formula  symmetry  method  result
LaZn₄Ge₃  P4/mmm  r2SCAN  5d orbital population per La atom (occupied states) 2.3; E_F-referenced center of mass of the occupied La 5d partial DOS -3.40 eV; 4f orbital population per La atom (occupied states) 0.3; E_F-referenced center of mass of the occupied La 4f partial DOS -1.62 eV; 3d orbital population per Zn atom (occupied states) 10; E_F-referenced center of mass of the occupied Zn 3d partial DOS -8.16 eV
La₂Pd₅Zn₂  P4/mmm  r2SCAN  3d orbital population per Zn atom (occupied states) 9.9; E_F-referenced center of mass of the occupied Zn 3d partial DOS -7.40 eV
C6H18MnN4Se3Sn  P-1  r2SCAN+rVV10  2p orbital population per N atom (occupied states) 3.8; VBM-referenced center of mass of the occupied N 2p partial DOS -6.16 eV; 1s orbital population per H atom (occupied states) 0.6; VBM-referenced center of mass of the occupied H 1s partial DOS -6.64 eV; 3d orbital population per Mn atom (occupied states) 5.2; VBM-referenced center of mass of the occupied Mn 3d partial DOS -2.25 eV
Cr4Ni15Zn  P4/mmm  r2SCAN  3d orbital population per Cr atom (occupied states) 5.1; E_F-referenced center of mass of the occupied Cr 3d partial DOS -2.47 eV; 3d orbital population per Ni atom (occupied states) 8.8; E_F-referenced center of mass of the occupied Ni 3d partial DOS -2.13 eV; 3d orbital population per Zn atom (occupied states) 10; E_F-referenced center of mass of the occupied Zn 3d partial DOS -7.33 eV
HoReB4  Pbam  r2SCAN  5d orbital population per Ho atom (occupied states) 2.1; E_F-referenced center of mass of the occupied Ho 5d partial DOS -4.42 eV; 5d orbital population per Re atom (occupied states) 5.7; E_F-referenced center of mass of the occupied Re 5d partial DOS -3.74 eV; 2p orbital population per B atom (occupied states) 2.5; E_F-referenced center of mass of the occupied B 2p partial DOS -5.12 eV
Ca2CuGe3  P6/mmm  r2SCAN  3d orbital population per Cu atom (occupied states) 9.8; E_F-referenced center of mass of the occupied Cu 3d partial DOS -3.59 eV; 4s orbital population per Ge atom (occupied states) 1.5; E_F-referenced center of mass of the occupied Ge 4s partial DOS -9.11 eV; 4p orbital population per Ge atom (occupied states) 3.5; E_F-referenced center of mass of the occupied Ge 4p partial DOS -3.05 eV
Y₄Ni₃In₁₆  P4/mmm  r2SCAN  5p orbital population per In atom (occupied states) 2.1; E_F-referenced center of mass of the occupied In 5p partial DOS -3.49 eV
CuCrV₄O₁₂  C2  r2SCAN+U  3d orbital population per Cu atom (occupied states) 9.5; VBM-referenced center of mass of the occupied Cu 3d partial DOS -1.02 eV; 3d orbital population per Cr atom (occupied states) 4.0; VBM-referenced center of mass of the occupied Cr 3d partial DOS -3.78 eV; 3d orbital population per V atom (occupied states) 2.9; VBM-referenced center of mass of the occupied V 3d partial DOS -5.50 eV
ordered TiGe₀.₇₅Si₀.₂₅  P2₁/m  r2SCAN  3p orbital population per Si atom (occupied states) 3.0; E_F-referenced center of mass of the occupied Si 3p partial DOS -3.87 eV
La₂CuIn  P4/mmm  r2SCAN  5d orbital population per La atom (occupied states) 2.3; E_F-referenced center of mass of the occupied La 5d partial DOS -1.72 eV; 4f orbital population per La atom (occupied states) 0.2; E_F-referenced center of mass of the occupied La 4f partial DOS -1.23 eV; 3d orbital population per Cu atom (occupied states) 9.7; E_F-referenced center of mass of the occupied Cu 3d partial DOS -2.98 eV
C₁₇H₁₀BrNO₃  P1̄  r2SCAN+rVV10  2p orbital population per C atom (occupied states) 2.7; VBM-referenced center of mass of the occupied C 2p partial DOS -5.32 eV; 1s orbital population per H atom (occupied states) 0.7; VBM-referenced center of mass of the occupied H 1s partial DOS -6.06 eV; 2p orbital population per O atom (occupied states) 4.4; VBM-referenced center of mass of the occupied O 2p partial DOS -4.81 eV
LaRuZnGa₂  P4/mmm  r2SCAN  5d orbital population per La atom (occupied states) 2.3; E_F-referenced center of mass of the occupied La 5d partial DOS -2.24 eV; 4f orbital population per La atom (occupied states) 0.2; E_F-referenced center of mass of the occupied La 4f partial DOS -1.59 eV; 4d orbital population per Ru atom (occupied states) 7.7; E_F-referenced center of mass of the occupied Ru 4d partial DOS -2.72 eV
Sc6Ru5Al  Immm  r2SCAN  3d orbital population per Sc atom (occupied states) 1.8; E_F-referenced center of mass of the occupied Sc 3d partial DOS -1.87 eV; 4d orbital population per Ru atom (occupied states) 7.6; E_F-referenced center of mass of the occupied Ru 4d partial DOS -1.80 eV; 3p orbital population per Al atom (occupied states) 2.5; E_F-referenced center of mass of the occupied Al 3p partial DOS -2.29 eV
La7Ru4C9  C2/m  r2SCAN  2p orbital population per C atom (occupied states) 3.1; E_F-referenced center of mass of the occupied C 2p partial DOS -4.02 eV
YScC  P3m1  r2SCAN+rVV10  4d orbital population per Y atom (occupied states) 2.0; 3d orbital population per Sc atom (occupied states) 1.6; 2p orbital population per C atom (occupied states) 3.4
C₂H₇FeO₈P  P2₁/c  r2SCAN+U+rVV10  3p orbital population per P atom (occupied states) 1.3; VBM-referenced center of mass of the occupied P 3p partial DOS -7.11 eV; 2p orbital population per O atom (occupied states) 4.9; VBM-referenced center of mass of the occupied O 2p partial DOS -5.25 eV
CaAu₄Ga₂Al  R3̄m  r2SCAN  5d orbital population per Au atom (occupied states) 9.6; E_F-referenced center of mass of the occupied Au 5d partial DOS -5.25 eV; 4s orbital population per Ga atom (occupied states) 1.5; E_F-referenced center of mass of the occupied Ga 4s partial DOS -6.25 eV; 4p orbital population per Ga atom (occupied states) 2.4; E_F-referenced center of mass of the occupied Ga 4p partial DOS -3.45 eV
Zn₃Ga₁₃  Cm  r2SCAN  3d orbital population per Zn atom (occupied states) 9.9; E_F-referenced center of mass of the occupied Zn 3d partial DOS -7.79 eV; 4s orbital population per Ga atom (occupied states) 1.2; E_F-referenced center of mass of the occupied Ga 4s partial DOS -5.76 eV; 4p orbital population per Ga atom (occupied states) 2.0; E_F-referenced center of mass of the occupied Ga 4p partial DOS -4.09 eV
Fe₅Co₃  P4/mmm  r2SCAN  3d orbital population per Fe atom (occupied states) 6.7; E_F-referenced center of mass of the occupied Fe 3d partial DOS -2.91 eV; 3d orbital population per Co atom (occupied states) 7.8; E_F-referenced center of mass of the occupied Co 3d partial DOS -2.71 eV
ordered YIn₀.₂₅Ga₀.₇₅  Pmm2  r2SCAN  4s orbital population per Ga atom (occupied states) 1.1; E_F-referenced center of mass of the occupied Ga 4s partial DOS -6.14 eV; 4p orbital population per Ga atom (occupied states) 2.5; E_F-referenced center of mass of the occupied Ga 4p partial DOS -1.77 eV
Ag₂GaAl₆  Immm  r2SCAN  3p orbital population per Al atom (occupied states) 2.2; E_F-referenced center of mass of the occupied Al 3p partial DOS -4.43 eV
DyCo₂In  Pmma  r2SCAN  5d orbital population per Dy atom (occupied states) 2.3; E_F-referenced center of mass of the occupied Dy 5d partial DOS -2.50 eV; 3d orbital population per Co atom (occupied states) 7.7; E_F-referenced center of mass of the occupied Co 3d partial DOS -2.75 eV; 5s orbital population per In atom (occupied states) 1.2; E_F-referenced center of mass of the occupied In 5s partial DOS -6.21 eV
BaMo(BO₃)₂  P1̄  r2SCAN+U  5p orbital population per Ba atom (occupied states) 5.9; VBM-referenced center of mass of the occupied Ba 5p partial DOS -11.54 eV; 4d orbital population per Mo atom (occupied states) 3.7; VBM-referenced center of mass of the occupied Mo 4d partial DOS -3.73 eV; 2p orbital population per B atom (occupied states) 1.0; VBM-referenced center of mass of the occupied B 2p partial DOS -5.58 eV
Rb₂Ce₂ScS₆  C2/m  r2SCAN+rVV10  4p orbital population per Rb atom (occupied states) 6.0; E_F-referenced center of mass of the occupied Rb 4p partial DOS -11.15 eV; 5d orbital population per Ce atom (occupied states) 2.0; 4f orbital population per Ce atom (occupied states) 1.1; E_F-referenced center of mass of the occupied Ce 4f partial DOS -0.92 eV; 3d orbital population per Sc atom (occupied states) 1.5
LaCuGa3  I4mm  r2SCAN  4s orbital population per Ga atom (occupied states) 1.1; E_F-referenced center of mass of the occupied Ga 4s partial DOS -6.39 eV; 4p orbital population per Ga atom (occupied states) 2.1; E_F-referenced center of mass of the occupied Ga 4p partial DOS -3.07 eV
ZnBeTe₂  Cm  r2SCAN+rVV10  3d orbital population per Zn atom (occupied states) 10; VBM-referenced center of mass of the occupied Zn 3d partial DOS -7.00 eV; 5s orbital population per Te atom (occupied states) 1.6; VBM-referenced center of mass of the occupied Te 5s partial DOS -11.31 eV; 5p orbital population per Te atom (occupied states) 4.6; VBM-referenced center of mass of the occupied Te 5p partial DOS -2.73 eV
BaRhSn  P4/nmm  r2SCAN  5p orbital population per Sn atom (occupied states) 3.2; E_F-referenced center of mass of the occupied Sn 5p partial DOS -2.62 eV
BaRh₂Bi₂  Fddd  r2SCAN+rVV10  6p orbital population per Bi atom (occupied states) 3.5; E_F-referenced center of mass of the occupied Bi 6p partial DOS -3.25 eV
BiNiTe  P3m1  r2SCAN+rVV10  5s orbital population per Te atom (occupied states) 1.9; E_F-referenced center of mass of the occupied Te 5s partial DOS -11.77 eV; 5p orbital population per Te atom (occupied states) 4.3; E_F-referenced center of mass of the occupied Te 5p partial DOS -3.58 eV
La3MgNi8  R3m  r2SCAN  5d orbital population per La atom (occupied states) 2.7; E_F-referenced center of mass of the occupied La 5d partial DOS -2.80 eV; 4f orbital population per La atom (occupied states) 0.3; E_F-referenced center of mass of the occupied La 4f partial DOS -1.85 eV; 3d orbital population per Ni atom (occupied states) 8.9; E_F-referenced center of mass of the occupied Ni 3d partial DOS -1.83 eV
SrInAs  Pnma  r2SCAN+rVV10  5s orbital population per In atom (occupied states) 1.1; E_F-referenced center of mass of the occupied In 5s partial DOS -6.69 eV; 5p orbital population per In atom (occupied states) 2.2; 4s orbital population per As atom (occupied states) 1.6; E_F-referenced center of mass of the occupied As 4s partial DOS -11.13 eV; 4p orbital population per As atom (occupied states) 4.3
MnNi₂Pt₉  P4/mmm  r2SCAN  3d orbital population per Mn atom (occupied states) 5.5; E_F-referenced center of mass of the occupied Mn 3d partial DOS -2.91 eV; 3d orbital population per Ni atom (occupied states) 8.7; E_F-referenced center of mass of the occupied Ni 3d partial DOS -1.99 eV; 5d orbital population per Pt atom (occupied states) 9.0; E_F-referenced center of mass of the occupied Pt 5d partial DOS -3.59 eV